At the PBEsol level, ZrTi2N3 (space group P4/mmm, #123) shows a volume of the conventional unit cell (Z = 2) of 123.2 Å³ and a volume per atom of 10.26 Å³.
At the PBEsol level, Fe3CoMn2 (space group C2/m, #12) (remark: doubtful) shows a unit cell volume (12 atoms) of 124.2 Å³.
According to r2SCAN, merenskyite (PdTe2) has a unit cell volume (3 atoms) of 75.32 Å³.
According to HSE06, AlP (space group P42/mnm, #136) has a conventional cell volume of 171.6 Å³ and a number of formula units Z of 4.
At the PBEsol level, IrPt2Ag (space group Pmmm, #47) shows a conventional cell volume of 60.37 Å³, a number of formula units Z of 1 and a volume per atom of 15.09 Å³.
At the r2SCAN level, AlSbO4 (space group Cmm2, #35) shows a cell volume (Z = 16) of 981.1 Å³.
According to r2SCAN, Ag24RuSb7O32 (space group P1, #1) has a volume of the conventional unit cell (64 atoms) of 887.0 Å³.
At the MACE-MPA-0+D3(BJ) (machine-learned potential) level, Bi3InS6 (space group P21/m) shows a unit cell volume of 468.9 Å³ and a number of formula units Z of 2.
According to PET-MAD-S 1.6 (machine-learned potential), Rb2ZnHgF6 (space group Fm-3m) has a volume of the conventional unit cell of 640.7 Å³ and a number of formula units Z of 4.
According to N12, CuAl2AsS2 (space group I-4m2, #119) has a conventional cell volume (Z = 2) of 231.7 Å³.
At the r2SCAN level, CuIn2 (space group P4/mmm, #123) shows a cell volume of 61.08 Å³, a number of atoms in the cell of 3 and a volume per atom of 20.36 Å³.
At the r2SCAN level, CuIn2Ge2N5 (space group P21, #4) shows a cell volume of 254.8 Å³ and a number of formula units Z of 2.